Computed values

Calculations on ordered Na$_{0.5}$Li$_{1.5}$BeS$_2$ in Cm, monoclinic with r2SCAN meta-GGA yield a volume of the unit cell (20 atoms) of 315.1 Å³.
With r2SCAN+rVV10, we obtain for GeTeS in Pmmn, orthorhombic a volume of the unit cell (Z = 2) of 163.4 Å³ and a volume per atom of 27.23 Å³.
Calculations on CsCo2NbO6 in C2/m with r2SCAN+rVV10 yield a volume of the unit cell of 304.4 Å³ and a number of formula units Z of 2.
With DFT (PBE), we obtain for TiSiGe in Fdd2, orthorhombic a volume of the unit cell of 364.9 Å³, a number of formula units Z of 8 and a volume per atom of 15.21 Å³.
Calculations on Ti$_4$Mo$_3$Pt in Pmmm, orthorhombic with AM05 yield a volume of the unit cell (Z = 1) of 121.1 Å³.
With PET-MAD-S 1.6 (machine-learned potential), we obtain for Sr3N2 in P-3m1 (remark: doubtful: it relaxed to a cell whose proportions differ from the given one's by over 8%) a volume of the unit cell (5 atoms) of 133.5 Å³.
Calculations on filled skutterudite SrOs$_4$Sb$_{12}$ with PET-OMAD-S (machine-learned potential) yield a volume of the unit cell (34 atoms) of 811.9 Å³ and a volume per atom of 23.88 Å³.
With DFT-LDA, we obtain for InSbTe4 in C2/m a volume of the unit cell of 359.4 Å³ and a number of formula units Z of 2.
Calculations on C$_5$H$_4$N$_2$O$_3$S$_2$ in P-1, triclinic with PET-MAD-S 1.6+D3(BJ) (machine-learned potential) yield a volume of the unit cell (Z = 2) of 347.7 Å³ and a volume per atom of 10.87 Å³.
Calculations on Fe$_3$Pd$_4$ in I4/mmm, tetragonal with r2SCAN meta-GGA yield a volume of the unit cell of 194.3 Å³, a number of atoms in the cell of 14 and a volume per atom of 13.88 Å³.
Calculations on La$_3$Pd$_2$O$_7$ in I4/mmm, tetragonal with r2SCAN+rVV10 yield a volume of the unit cell (24 atoms) of 327.9 Å³.
With EAM (force field), we obtain for tetra-auricupride (AuCu) a volume of the unit cell (Z = 1) of 28.85 Å³.